compound & space group & case & functional & result \\
\hline
orthorhombic CsTbZnSe$_{3}$ & #63 & at 300 K & r2SCAN+rVV10 & phonon frequency below which 50% of the heat is carried 40 cm-1; phonon frequency below which 90% of the heat is carried 105 cm-1 \\
orthorhombic HfAlSi & #63 & - & DFT (r2SCAN) & perceptual lightness L* 78; a* -1; yellowness (b*) 0.00; CIELAB chroma C* 1 \\